With r2SCAN+U, we obtain for RaCe₂VO₅ in No. 71 an electron band mass of 1.10 m_0. With TASK, we obtain for fcc Rn an electron band mass of 0.39 m_0. Calculations on CaTi2O2(PO4)2 in Fdd2 with r²SCAN yield an electron band mass of 3.60 m_0. Calculations on Tl₂MnCrS₄ in No. 70 with r2SCAN+rVV10 yield an electron band mass of 1.50 m_0. With N12, we obtain for Sc2TaAsO8 in Cmmm an electron band mass of 0.74 m_0. With r²SCAN, we obtain for Pb(SH)2 in Pm an electron band mass of 0.26 m_0. Calculations on Cs2PbICl3 in I4mm with r2SCAN+rVV10 yield an electron band mass of 0.42 m_0. With PBEsol, we obtain for Cd₂Mg₂ZnSe₅ in No. 160 an electron band mass of 0.11 m_0.